DFT results

At the DFT-r2SCAN level, orthorhombic niobium palladium germanide (NbPdGe) (Pnma, no. 62) shows a cell volume (12 atoms) of 190.4 Å³ and a volume per atom of 15.87 Å³.